DFT results

We ran SevenNet-0 (machine-learned potential) on In5AlP6 [R3] and found that its lowest zone-center optical phonon frequency (negative if imaginary) is 66.15 1/cm.

When MgLa2Ga3 [P4/mmm] is calculated with PET-OMat-S (machine-learned potential), the lowest zone-center optical phonon frequency (negative if imaginary) is 60.64 1/cm.

When ZnPbSSe [#187] is calculated with r2SCAN+rVV10, the lowest zone-center optical phonon frequency (negative if imaginary) is -48.51 1/cm.

When Gd4P3Sb [Cmmm] is calculated with r2SCAN, the lowest zone-center optical phonon frequency (negative if imaginary) is 75.15 1/cm.